| crystal | functional | result |
|---|---|---|
| Mo$_{2}$GaC(10$\bar{1}$0) (P6$_{3}$/mmc) on top of ZnSnAs$_{2}$(101) (I$\bar{4}$2d) | r²SCAN+rVV10 | shortest distance across the interface 2.28 angstrom; interfacial dipole energy -0.269 eV |
| LaCuO$_{3}$(01$\bar{1}$2) (R$\bar{3}$c) on top of MoSe$_{2}$(0001) (P6$_{3}$/mmc) | r²SCAN+rVV10 | shortest distance across the interface 1.71 angstrom; interfacial dipole energy 1.90 eV |
| Pd(111) (Fm$\bar{3}$m) on top of Ba$_{2}$ZnSb$_{2}$(010) (Ibam) | r²SCAN+rVV10 | shortest distance across the interface 2.63 angstrom; interfacial dipole energy 2.62 eV |
| I41/amd WB(001) on Cmc21 Cs2S3(010) | r²SCAN+rVV10 | shortest distance across the interface 2.56 angstrom; interfacial dipole energy 2.33 eV |
| FeAl$_{6}$(111) (Cmcm) on top of NbAs(001) (I4$_{1}$md) | r²SCAN+rVV10 | shortest distance across the interface 2.60 angstrom |
| Ru(10$\bar{1}$1) (P6$_{3}$/mmc) on top of C(100) (Fd$\bar{3}$m) | r²SCAN+rVV10 | shortest distance across the interface 1.95 angstrom; interfacial dipole energy -0.510 eV |
| RuO$_{2}$(100) (P4$_{2}$/mnm) on top of Co$_{2}$FeAl(110) (Fm$\bar{3}$m) | r²SCAN+rVV10 | shortest distance across the interface 1.82 angstrom |
| HfSiS(001) (P4/nmm) on top of Cs$_{2}$TeCl$_{6}$(100) (Fm$\bar{3}$m), fit 3 | r²SCAN+rVV10 | shortest distance across the interface 3.02 angstrom; interfacial dipole energy 1.53 eV |
| TbZn(100) (Pm$\bar{3}$m) on top of Cu$_{2}$CdSnS$_{4}$(001) (I$\bar{4}$2m) | r²SCAN+rVV10 | shortest distance across the interface 2.58 angstrom; interfacial dipole energy -1.38 eV |
| YSi$_{2}$(001) (I4$_{1}$/amd) on top of Ge$_{3}$N$_{4}$(10$\bar{1}$0) (P31c) | r²SCAN+rVV10 | shortest distance across the interface 1.69 angstrom; interfacial dipole energy 0.55 eV |
| Cmcm YSi(001) on Fd-3m CoAl2O4(110) | r²SCAN+rVV10 | shortest distance across the interface 2.14 angstrom; interfacial dipole energy -1.06 eV |
| Fm-3m NiSi2(111) on Pnma SrIn2O4(100) | r²SCAN+rVV10 | shortest distance across the interface 1.64 angstrom; interfacial dipole energy 0.76 eV |
| VRh$_{3}$(110) (Pm$\bar{3}$m) on top of Sb$_{2}$S$_{3}$(101) (Pnma), fit 2 | r²SCAN+rVV10 | shortest distance across the interface 2.21 angstrom; interfacial dipole energy -1.14 eV |
| HoMg(110) (Pm$\bar{3}$m) on top of BaGeF$_{6}$(11$\bar{2}$0) (R$\bar{3}$m) | r²SCAN+rVV10 | shortest distance across the interface 2.00 angstrom; interfacial dipole energy 0.548 eV |
| Cmcm NiB(110) on Pca21 CoAsS(010) | r²SCAN+rVV10 | shortest distance across the interface 2.09 angstrom |
| TiSi$_{2}$(010) (Fddd) on top of In$_{4}$Se$_{3}$(010) (Pnnm) | r²SCAN+rVV10 | shortest distance across the interface 2.60 angstrom; interfacial dipole energy 0.19 eV |
| Ta(100) (Im$\bar{3}$m) on top of MgO(100) (Fm$\bar{3}$m) | r²SCAN+rVV10 | shortest distance across the interface 2.44 angstrom; interfacial dipole energy 2.42 eV |
| P42/mnm MoO2(001) on Pnma GeS(001) | r²SCAN+rVV10 | shortest distance across the interface 1.86 angstrom; interfacial dipole energy -0.10 eV |
| Hf(10$\bar{1}$0) (P6$_{3}$/mmc) on top of AlGaN$_{2}$(010) (Pmc2$_{1}$) [wurtzite (10-10)] | r²SCAN+rVV10 | shortest distance across the interface 2.02 angstrom; interfacial dipole energy -0.49 eV |
| P63/mmc Ru(10-10) on Pm-3m SrZrO3(100) | r²SCAN+rVV10 | shortest distance across the interface 2.07 angstrom; interfacial dipole energy 1.49 eV |
| NiB(010) (Cmcm) on top of MgSb$_{2}$O$_{6}$(100) (P4$_{2}$/mnm) | r²SCAN+rVV10 | shortest distance across the interface 1.38 angstrom; interfacial dipole energy -1.24 eV |
| GaAs(100) (F$\bar{4}$3m) on top of ZnGa$_{2}$Se$_{4}$(100) (I$\bar{4}$) | r²SCAN+rVV10 | shortest distance across the interface 2.38 angstrom |
| Pd$_{5}$B$_{2}$(100) (C2/c) on top of BAs(110) (F$\bar{4}$3m) | r²SCAN+rVV10 | shortest distance across the interface 2.13 angstrom; interfacial dipole energy -0.244 eV |
| P63/mmc AuSn(10-11) on I4/mmm CaO2(001) | r²SCAN+rVV10 | shortest distance across the interface 1.95 angstrom; interfacial dipole energy 0.500 eV |